DFT results

Formula	Symmetry	Method	Result
MnCuLiS2	P2/m, #10	PBE	cell volume 161.9 Å³; number of atoms in the cell 10
Ga5BeMg3	P321, #150	r2SCAN	unit cell volume (18 atoms) 310.0 Å³; volume per atom 17.22 Å³
β-BiF3	-	PET-OMAD-S (machine-learned potential)	unit cell volume 213.0 Å³; number of formula units Z 4; volume per atom 13.31 Å³
PdV2Ta6	Immm, #71	PBEsol	conventional cell volume (18 atoms) 293.6 Å³
Ir	-	PBE	cell volume 57.75 Å³; number of atoms in the cell 4; volume per atom 14.44 Å³
Zn3CdSeTe3	R3m, #160	Stillinger-Weber (force field)	unit cell volume (hexagonal axes) 677.5 Å³; number of formula units Z 3; volume per atom 28.23 Å³
DySiS3	R-3, #148	r²SCAN+rVV10	unit-cell volume (hexagonal axes) 704.1 Å³; number of formula units Z 6
Sc2Mg2N2SO	I4/mmm, #139	HSE06	volume of the conventional unit cell 196.6 Å³; number of atoms in the cell 16
Hf2TeO6	P-1, #2	r²SCAN+rVV10	cell volume (Z = 4) 442.4 Å³
Ga2ZnMgBa	F222, #22	r2SCAN	cell volume V (Z = 12) 1419 Å³
CaGeIn4O8	R3m, #160	r2SCAN	conventional cell volume (hexagonal axes) 582.1 Å³; number of atoms in the cell 42; volume per atom 13.86 Å³
GaV5Ge2	I4/mcm, #140	r2SCAN	volume of the conventional unit cell (Z = 4) 436.2 Å³
Be22Mo	Fd-3m, #227	r2SCAN	unit-cell volume 1544 Å³; number of formula units Z 8
In4MgSc5	Pmmm, #47	r2SCAN	unit cell volume 224.6 Å³; number of formula units Z 1
Co3Cu5	P4mm	SevenNet-l3i5 (machine-learned potential)	unit cell volume 92.22 Å³; number of atoms in the cell 8
rutile-type PdF2	P42/mnm, #136	PBEsol	cell volume 80.18 Å³; number of formula units Z 2; volume per atom 13.36 Å³
ScLaO3	P-6m2, #187	r²SCAN+D3(BJ)	volume of the unit cell 92.54 Å³; number of atoms in the cell 5; volume per atom 18.51 Å³
In8PtSc2	P4/mmm, #123	r2SCAN	unit cell volume 246.8 Å³; number of formula units Z 1
HgZn3Se3Te	P3m1	r2SCAN	cell volume V 205.4 Å³; number of formula units Z 1; volume per atom 25.68 Å³
RuMoCr2	R-3m, #166	r2SCAN	unit cell volume (hexagonal axes) 156.9 Å³; number of formula units Z 3
Al3Zn2	P-3m1, #164	r2SCAN	unit cell volume 86.28 Å³; number of atoms in the cell 5
CaBaSbH	P63mc, #186	LAK	volume of the unit cell 271.5 Å³; number of atoms in the cell 8
Ti4CN	I-4m2, #119	PET-OMAD-S (machine-learned potential)	cell volume V (12 atoms) 152.9 Å³
WMoAgLaO8	I-4, #82	HSE06	conventional cell volume (Z = 2) 341.2 Å³
CaMg4CdP4	P-3m1	r2SCAN	cell volume V 208.8 Å³; number of formula units Z 1; volume per atom 20.88 Å³
cubic K2SiF6	Fm-3m	r²SCAN+rVV10	conventional cell volume 500.4 Å³; number of atoms in the cell 36
Ti2GeO6	P-31m, #162	r2SCAN	unit cell volume (Z = 1) 87.74 Å³
ordered BaMg0.75Zn0.25	Pmm2, #25	r2SCAN	volume of the conventional unit cell 344.7 Å³; number of atoms in the cell 8
Al3AsSb2	Imm2, #44	PBEsol	cell volume 324.6 Å³; number of atoms in the cell 12; volume per atom 27.05 Å³
ordered In0.5Al0.5BSb2	Pmm2, #25	AM05	cell volume (8 atoms) 198.5 Å³; volume per atom 24.81 Å³
YNbO4	F-43m	PBEsol	unit cell volume (24 atoms) 762.4 Å³
AlVO4	P-1	r2SCAN	volume of the unit cell 424.4 Å³; number of atoms in the cell 36; volume per atom 11.79 Å³